crystal & space group & theory & remark & result \\
\hline
GaTi3C2 MAX phase & - & r2SCAN+SOC & The undoped crystal's own electrons and holes change the coefficient by 10 μV/K or more up to 10²¹ per cm³ at 300 K, up to 10²¹ at 600 K and up to 10²¹ at 900 K, and the second set's often at heavier doping and lower temperature too. Those values hang on the overlap, and on giving electrons and holes the same relaxation time. r2SCAN can close a real gap. HSE06 gives these bands no gap & 300 K conductivity-to-relaxation-time ratio (undoped) 260 ×10¹⁸ per Ω m s; 600 K conductivity-to-relaxation-time ratio (undoped) 260 ×10¹⁸ per Ω m s; 900 K conductivity-to-relaxation-time ratio (undoped) 260 ×10¹⁸ per Ω m s \\
Ag2HgGeS4 & Pc & HSE06+SOC & - & intrinsic conductivity per unit relaxation time (σ/τ) along the best-conducting principal axis at T = 900 K 0.00047 ×10¹⁸ per Ω m s; undoped electrical conductivity over relaxation time along the second principal axis at 900 K 0.00042 ×10¹⁸ per Ω m s; undoped σ/τ along the least conducting axis at 900 K 0.00041 ×10¹⁸ per Ω m s \\
rock-salt TbP & - & r2SCAN+SOC & The undoped crystal's own electrons and holes change the coefficient by 10 μV/K or more up to 10²⁰ per cm³ at 300 K, up to 10²¹ at 600 K and up to 10²¹ at 900 K, and the second set's often at heavier doping and lower temperature too. Those values, of which some even have their sign reversed, hang on the overlap, and on giving electrons and holes the same relaxation time. r2SCAN can close a real gap. In the DFT code and without spin-orbit coupling, HSE06 gives these bands no gap & 300 K conductivity-to-relaxation-time ratio (undoped) 75 ×10¹⁸ per Ω m s; 600 K conductivity-to-relaxation-time ratio (undoped) 77 ×10¹⁸ per Ω m s; 900 K conductivity-to-relaxation-time ratio (undoped) 80 ×10¹⁸ per Ω m s \\
ordered Cd0.5Zn0.5Se & P3m1 & HSE06+SOC & - & 900 K conductivity-to-relaxation-time ratio (undoped) 0.00016 ×10¹⁸ per Ω m s \\
ordered Hg0.5Cd0.5Se0.5S0.5 & R3m & r2SCAN+SOC & The undoped crystal's own electrons and holes change the coefficient by 10 μV/K or more up to 10¹⁸ per cm³ at 300 K, up to 10¹⁹ at 600 K and up to 10²⁰ at 900 K, and the second set's often at heavier doping and lower temperature too. Those values, of which some even have their sign reversed, hang on the gap, and on giving electrons and holes the same relaxation time. r2SCAN usually makes a gap too narrow. HSE06 gives these bands a gap of 0.58 eV & 300 K conductivity-to-relaxation-time ratio (undoped) 0.066 ×10¹⁸ per Ω m s; 600 K conductivity-to-relaxation-time ratio (undoped) 0.60 ×10¹⁸ per Ω m s; 900 K conductivity-to-relaxation-time ratio (undoped) 1.5 ×10¹⁸ per Ω m s \\
Sb4Se3 & R-3m & HSE06+SOC & - & conductivity-to-relaxation-time ratio (undoped, a direction, 300 K) 2.3 ×10¹⁸ per Ω m s; conductivity-to-relaxation-time ratio (undoped, a direction, 600 K) 8.3 ×10¹⁸ per Ω m s; conductivity-to-relaxation-time ratio (undoped, a direction, 900 K) 16 ×10¹⁸ per Ω m s; intrinsic electrical conductivity in the c direction divided by the relaxation time at room temperature 1.3 ×10¹⁸ per Ω m s; intrinsic electrical conductivity in the c direction divided by the relaxation time at 600 K 5.0 ×10¹⁸ per Ω m s; intrinsic electrical conductivity in the c direction divided by the relaxation time at 900 K 10 ×10¹⁸ per Ω m s \\
Bi4SeS5 & C2/m & r2SCAN+SOC & The undoped crystal's own electrons and holes change the coefficient by 10 μV/K or more up to 10¹⁸ per cm³ at 300 K, up to 10²⁰ at 600 K and up to 10²⁰ at 900 K, and the second set's often at heavier doping and lower temperature too. Those values, of which some even have their sign reversed, hang on the gap, and on giving electrons and holes the same relaxation time. r2SCAN usually makes a gap too narrow. HSE06 gives these bands a gap of 0.44 eV & undoped σ/τ along the least conducting axis at room temperature 0.0053 ×10¹⁸ per Ω m s; undoped σ/τ along the least conducting axis at 600 K 0.14 ×10¹⁸ per Ω m s; undoped σ/τ along the least conducting axis at 900 K 0.54 ×10¹⁸ per Ω m s \\
SrLaAgTe2S & Cmcm & HSE06+SOC & - & 900 K conductivity-to-relaxation-time ratio (undoped) 0.0010 ×10¹⁸ per Ω m s \\
Ag2InGaTe2Se2 & C2 & r2SCAN+SOC & The undoped crystal's own electrons and holes change the coefficient by 10 μV/K or more up to 10¹⁸ per cm³ at 600 K and up to 10¹⁹ at 900 K, and the second set's often at heavier doping and lower temperature too. Those values, of which some even have their sign reversed, hang on the gap, and on giving electrons and holes the same relaxation time. r2SCAN usually makes a gap too narrow. HSE06 gives these bands a gap of 0.99 eV & undoped σ/τ along the least conducting axis at room temperature 2.3e-05 ×10¹⁸ per Ω m s; undoped σ/τ along the least conducting axis at 600 K 0.014 ×10¹⁸ per Ω m s; undoped σ/τ along the least conducting axis at 900 K 0.16 ×10¹⁸ per Ω m s \\
Rh4MgCu2S8 & R-3m & r2SCAN+SOC & The undoped crystal's own electrons and holes change the coefficient by 10 μV/K or more up to 10¹⁸ per cm³ at 300 K, up to 10²⁰ at 600 K and up to 10²¹ at 900 K, and the second set's often at heavier doping and lower temperature too. Those values, of which some even have their sign reversed, hang on the gap, and on giving electrons and holes the same relaxation time. r2SCAN usually makes a gap too narrow. HSE06 gives these bands a gap of 0.98 eV & 300 K conductivity-to-relaxation-time ratio (undoped) 0.010 ×10¹⁸ per Ω m s; 600 K conductivity-to-relaxation-time ratio (undoped) 0.70 ×10¹⁸ per Ω m s; 900 K conductivity-to-relaxation-time ratio (undoped) 3.3 ×10¹⁸ per Ω m s \\
BiInTe & Pnma & HSE06+SOC & - & conductivity-to-relaxation-time ratio (undoped, a direction, 300 K) 0.0028 ×10¹⁸ per Ω m s; conductivity-to-relaxation-time ratio (undoped, a direction, 600 K) 0.25 ×10¹⁸ per Ω m s; conductivity-to-relaxation-time ratio (undoped, a direction, 900 K) 1.3 ×10¹⁸ per Ω m s; intrinsic b-axis conductivity per unit relaxation time (σb/τ) at room temperature 0.0019 ×10¹⁸ per Ω m s; intrinsic b-axis conductivity per unit relaxation time (σb/τ) at T = 600 K 0.20 ×10¹⁸ per Ω m s; intrinsic b-axis conductivity per unit relaxation time (σb/τ) at T = 900 K 1.4 ×10¹⁸ per Ω m s \\
Bi3Sr5F & I4/mcm & HSE06+SOC & - & conductivity-to-relaxation-time ratio (undoped, a direction, 300 K) 0.38 ×10¹⁸ per Ω m s; conductivity-to-relaxation-time ratio (undoped, a direction, 600 K) 1.0 ×10¹⁸ per Ω m s; conductivity-to-relaxation-time ratio (undoped, a direction, 900 K) 2.1 ×10¹⁸ per Ω m s; intrinsic electrical conductivity in the c direction divided by the relaxation time at room temperature 0.14 ×10¹⁸ per Ω m s; intrinsic electrical conductivity in the c direction divided by the relaxation time at 600 K 0.57 ×10¹⁸ per Ω m s; intrinsic electrical conductivity in the c direction divided by the relaxation time at 900 K 1.2 ×10¹⁸ per Ω m s \\
SnZnY & P6_3/mmc & HSE06+SOC & - & conductivity-to-relaxation-time ratio (undoped, a direction, 300 K) 130 ×10¹⁸ per Ω m s; conductivity-to-relaxation-time ratio (undoped, a direction, 600 K) 130 ×10¹⁸ per Ω m s; conductivity-to-relaxation-time ratio (undoped, a direction, 900 K) 140 ×10¹⁸ per Ω m s; intrinsic electrical conductivity in the c direction divided by the relaxation time at room temperature 70 ×10¹⁸ per Ω m s; intrinsic electrical conductivity in the c direction divided by the relaxation time at 600 K 70 ×10¹⁸ per Ω m s; intrinsic electrical conductivity in the c direction divided by the relaxation time at 900 K 71 ×10¹⁸ per Ω m s \\
Ca2Ba2P2S & I4/mmm & r2SCAN+SOC & The undoped crystal's own electrons and holes change the coefficient by 10 μV/K or more up to 10¹⁹ per cm³ at 900 K, and the second set's often at heavier doping and lower temperature too. Those values hang on the gap, and on giving electrons and holes the same relaxation time. r2SCAN usually makes a gap too narrow. HSE06 gives these bands a gap of 1.13 eV & conductivity-to-relaxation-time ratio (undoped, a direction, 600 K) 0.0040 ×10¹⁸ per Ω m s; conductivity-to-relaxation-time ratio (undoped, a direction, 900 K) 0.092 ×10¹⁸ per Ω m s; intrinsic electrical conductivity in the c direction divided by the relaxation time at 600 K 0.0023 ×10¹⁸ per Ω m s; intrinsic electrical conductivity in the c direction divided by the relaxation time at 900 K 0.038 ×10¹⁸ per Ω m s \\
ZrTe3 & P21/m & HSE06+SOC & - & intrinsic conductivity per unit relaxation time (σ/τ) along the best-conducting principal axis at room temperature 580 ×10¹⁸ per Ω m s; intrinsic conductivity per unit relaxation time (σ/τ) along the best-conducting principal axis at T = 600 K 570 ×10¹⁸ per Ω m s; intrinsic conductivity per unit relaxation time (σ/τ) along the best-conducting principal axis at T = 900 K 570 ×10¹⁸ per Ω m s; undoped electrical conductivity over relaxation time along the second principal axis at room temperature 100 ×10¹⁸ per Ω m s; undoped electrical conductivity over relaxation time along the second principal axis at 600 K 100 ×10¹⁸ per Ω m s; undoped electrical conductivity over relaxation time along the second principal axis at 900 K 100 ×10¹⁸ per Ω m s \\
Ag2GeS3 & Cmc2_1 & HSE06+SOC & - & conductivity-to-relaxation-time ratio (undoped, a direction, 900 K) 0.00022 ×10¹⁸ per Ω m s; intrinsic b-axis conductivity per unit relaxation time (σb/τ) at T = 900 K 0.00022 ×10¹⁸ per Ω m s; intrinsic electrical conductivity in the c direction divided by the relaxation time at 900 K 0.00033 ×10¹⁸ per Ω m s \\